r2SCAN shifted to the HSE06 gap run on O3RaZn2 (No. 139) finished: long-wavelength refractive index = 2.03, electronic dielectric constant = 4.12, real refractive index (589 nm) = 2.08, birefringence in the long-wavelength limit = 0.011, 589 nm birefringence = 0.015, Abbe number = 27